## GaIr$_4$La$_2$Pb$_3$ (P$\bar{4}$m2)
DFT (PBEsol) results
volume of the conventional unit cell: 218.3 Å³
number of atoms in the cell: 10
volume per atom: 21.83 Å³